Calculations on monoclinic Br₆RbV₂ (space group C2/m) with r2SCAN+U+rVV10 yield a Pugh's ductility index (B/G) of 2.26, a v_l of 2.83 km s⁻¹, a speed of sound (transverse waves) of 1.49 km s⁻¹, an average speed of sound of 1.67 km s⁻¹, a Debye temperature T_D of 156 K and a minimum lattice thermal conductivity of 0.32 W/(m K). Calculations on tetragonal Ag₃Al₄CuGe₄S₁₆ (space group P4̄) with HSE06 yield a bandgap calculated with spin–orbit coupling (SOC) of 3.26 eV, a D_calc of 3.43 g/cm³ and an E_hull (compound itself excluded from the hull) of 21 meV/atom. With r2SCAN+rVV10, we obtain for P-3m1 Er2O2Se(0001) on P63/mmc WSe2(0001), fit 2 an interface separation energy of 0.365 J/m^2, a d_min (film–substrate) of 3.11 Å and an interface dipole potential step ΔV of 0.108 eV. Calculations on tetragonal CdTe₂Zn (space group P4/mmm) with N12 yield a θ_D^el of 188.3 K. With HSE06 + SOC, we obtain for the Al₀.₅Ga₀.₅N–Al₀.₃₁₂₅Ga₀.₆₈₇₅N heterointerface on a (101̄0) GaN substrate (remark: this method failed a lab check: barrier for holes) a valence-band offset (Al₀.₅Ga₀.₅N minus Al₀.₃₁₂₅Ga₀.₆₈₇₅N) of -0.092 eV. Calculations on cubic F₆Fr₂GdRb (space group Fm3̄m) with r2SCAN yield a formation energy from the elements of -3.5 eV atom⁻¹. Calculations on CaV5O7 (space group P21/m) with r2SCAN+U yield a Pugh's ductility index (B/G) of 2.17, a v_l of 7.64 km s⁻¹, a speed of sound (transverse waves) of 4.08 km s⁻¹, an average speed of sound of 4.56 km s⁻¹, a Debye temperature T_D of 622 K and a minimum lattice thermal conductivity of 1.8 W/(m K). With r2SCAN+rVV10, we obtain for the P6₂22 NbGe₂(101̄1)/Cmcm TlI(010) interface (remark: this method failed a lab check: work of separation) an interface separation energy of 0.597 J/m^2.